{"compound": "amorphous La20Al20O60 (at.%)", "method": "r2SCAN+rVV10", "remark": "a learned potential made the glass", "mass per unit volume [g/cm3]": 4.96}